At the r2SCAN level, La2TaNbN5 (Cmc21) shows a λ at the reflectance dip of 730 nm and a reflectance at the local minimum of the reflection spectrum of 19 %. At the r2SCAN+U level, Ba3Fe2GaO9 (P-3m1) shows a λ at the reflectance dip of 520 nm and a reflectance at the local minimum of the reflection spectrum of 19 %. According to r2SCAN, AcRh2Sn (R-3m) has a λ at the reflectance dip of 720 nm and a reflectance at the local minimum of the reflection spectrum of 48 %. According to r2SCAN+rVV10, CaLa2YSe4 (P2/m) has a λ at the reflectance dip of 440 nm and a reflectance at the local minimum of the reflection spectrum of 8 %. According to r2SCAN, La2Zn5Si3 (P4mm) has a λ at the reflectance dip of 740 nm and a reflectance at the local minimum of the reflection spectrum of 53 %. According to r2SCAN, LaNiSb (P63/mmc) has a λ at the reflectance dip of 470 nm and a reflectance at the local minimum of the reflection spectrum of 33 %. According to r2SCAN, SrAl3Ge3 (R-3) has a λ at the reflectance dip of 700 nm and a reflectance at the local minimum of the reflection spectrum of 24 %. At the r2SCAN level, TbIr2B2 (Fddd) shows a λ at the reflectance dip of 680 nm and a reflectance at the local minimum of the reflection spectrum of 34 %. According to r2SCAN, TmRh4B4 (P42/nmc) has a λ at the reflectance dip of 490 nm and a reflectance at the local minimum of the reflection spectrum of 48 %. According to r2SCAN+rVV10, In4Se (I4/m) has a λ at the reflectance dip of 680 nm and a reflectance at the local minimum of the reflection spectrum of 68 %. According to r2SCAN, LiHfAl6 (P4/mmm) has a λ at the reflectance dip of 650 nm and a reflectance at the local minimum of the reflection spectrum of 59 %.